First-principles data

Within r2SCAN+rVV10, trigonal Ge2As2Te5 [P-3m1, No. 164] (under uniaxial strain of -0.75% in the [11-20] direction) is found to have a strain-induced change in total energy of 0.392 meV atom⁻¹ and an applied uniaxial stress (σ > 0 for tension) of -0.612 GPa.

Within HSE06 + spin-orbit coupling, conduction electrons in orthorhombic SrLu2O4 [Cmcm, No. 63] is found to have a thermopower S with 1e+18 carriers/cm³ at 600 K of -534 uV/K, a thermopower S with 1e+19 carriers/cm³ at 600 K of -337 uV/K, a thermopower S with 1e+20 carriers/cm³ at 600 K of -155 uV/K and a thermopower S with 1e+21 carriers/cm³ at 600 K of -42 uV/K.